Task: estimate the r2SCAN+U+rVV10 result for thallium nickel iodide (Tl2NiI6) (C2/m).
Answer: Ni atomic magnetic moment μ(Ni) 1.13 Bohr magnetons

Task: estimate the r2SCAN+U+rVV10 result for copper manganese iodide (CuMnI4) (I-4).
Answer: Cu atomic magnetic moment μ(Cu) -0.28 Bohr magnetons, Mn atomic magnetic moment μ(Mn) 4.45 Bohr magnetons and I atomic magnetic moment μ(I) -0.08 Bohr magnetons

Q: What does r2SCAN+U give for strontium manganese americium oxide (Sr3Mn2AmO8) (Amm2)?
A: The Am atomic magnetic moment μ(Am) is 5.47 Bohr magnetons.

Q: What does DFT (r2SCAN) give for cerium gadolinium palladium phosphide (CeGdPd2P2) (P-3m1)?
A: The Ce atomic magnetic moment μ(Ce) is 0.98 Bohr magnetons, the Gd atomic magnetic moment μ(Gd) is 7.05 Bohr magnetons, the Pd atomic magnetic moment μ(Pd) is -0.03 Bohr magnetons and the P atomic magnetic moment μ(P) is -0.04 Bohr magnetons.

Task: estimate the r2SCAN+rVV10 result for C28H30N4NiO8 (P-1).
Answer: Ni atomic magnetic moment μ(Ni) 1.66 Bohr magnetons

Task: estimate the DFT (r2SCAN) result for CoNi6Sn (P-6m2).
Answer: Co atomic magnetic moment μ(Co) 2.17 Bohr magnetons

Task: estimate the r2SCAN+U result for lanthanum plutonium chloride (LaPuCl6) (P-6).
Answer: Pu atomic magnetic moment μ(Pu) 4.80 Bohr magnetons

Task: estimate the DFT (r2SCAN) result for Sc3CoZn2 intermetallic (P4/mmm).
Answer: Co atomic magnetic moment μ(Co) 1.40 Bohr magnetons

Task: estimate the DFT (r2SCAN) result for Nb3Fe8Cu intermetallic (R3m).
Answer: Cu atomic magnetic moment μ(Cu) -0.03 Bohr magnetons

Q: What does DFT (r2SCAN) give for Fe3Rh (Fm-3m)?
A: The Rh atomic magnetic moment μ(Rh) is 1.00 Bohr magnetons.

Task: estimate the DFT (r2SCAN) result for protactinium neptunium sulfide (PaNp2S6) (Immm).
Answer: Pa atomic magnetic moment μ(Pa) 0.09 Bohr magnetons and Np atomic magnetic moment μ(Np) 3.34 Bohr magnetons

Task: estimate the r2SCAN+U result for CoMn4O8 (C2/m).
Answer: Co atomic magnetic moment μ(Co) 0.07 Bohr magnetons